Computed values

Calculations on hexagonal LaRu3B2 (P6/mmm, no. 191) with PET-OMAD-S (machine-learned potential) yield a unit cell volume of 80.07 Å³ and a number of atoms in the cell of 6.
With MS1, we obtain for orthorhombic InAlSb2 (Pmm2, no. 25) a volume of the conventional unit cell (12 atoms) of 388.1 Å³.
Calculations on cubic Sn6SiO8 (F-43m, no. 216) with HISS yield a unit-cell volume (Z = 4) of 1101 Å³.
Calculations on YRuGe3 (I4mm) with HSE yield a unit cell volume of 187.6 Å³ and a number of formula units Z of 2.
With r2SCAN+rVV10, we obtain for Dy5SnSe4 (I4/m) a unit-cell volume of 491.6 Å³ and a number of formula units Z of 2.
With PET-MAD-S 1.6+D3(BJ) (machine-learned potential), we obtain for monoclinic In2Ga4SeS5 (Cm, no. 8) a unit-cell volume (Z = 2) of 565.5 Å³.
With r²SCAN, we obtain for monoclinic Li2Zn3P2H2 (P2_1, no. 4) a cell volume of 262.6 Å³ and a number of formula units Z of 2.
With GAM, we obtain for tetragonal chromium(III) nitride (I4/mmm, no. 139) a unit cell volume (4 atoms) of 37.25 Å³.
With PET-OMat-S (machine-learned potential), we obtain for ilmenite-type zinc metatitanate (R-3, no. 148) a conventional cell volume (hexagonal axes, Z = 6) of 321.0 Å³.
Calculations on orthorhombic InAlAsSb (Pmm2, no. 25) with PET-MAD-S 1.6 (machine-learned potential) yield a unit-cell volume of 114.7 Å³ and a number of formula units Z of 1.
With LAK, we obtain for trigonal Hg2SSe (P3m1, no. 156) a volume of the conventional unit cell of 118.3 Å³ and a number of formula units Z of 1.
Calculations on PtAu2MoO6 (C2/c) with r²SCAN yield a unit cell volume (40 atoms) of 618.0 Å³ and a volume per atom of 15.45 Å³.